Task: estimate the r2SCAN+D3 result for HgSb4S8 in C2/c, monoclinic.
Answer: unit-cell volume (Z = 8) 2502 Å³